Computed values

La3Y2Pb3 (P63/mcm)
functional: r2SCAN
total magnetic moment: 2.68 μB/formula unit

Ca2ScAlO5 (Ima2)
functional: r2SCAN
total magnetic moment: 0.00 μB/formula unit